DFT results

PBE predicts that rhombohedral germanium telluride (under biaxial strain of -3% in the (0001) plane, other dimensions fixed) has an E_strain of 18.17 meV per atom and a mean in-plane stress σ_∥ (positive = tensile) of -3.699 GPa.

SCAN gives zincblende indium phosphide (ε_[111] = -1.5%, uniaxial) an E_strain of 2.616 meV per atom and an axial stress under uniaxial loading (tensile positive) of -1.939 GPa.